Compound, Space group, Theory, Unit cell volume [Å³], Number of atoms in the cell
RbKTa2Te2O12, P312, hybrid DFT (HSE06), 298.3, 18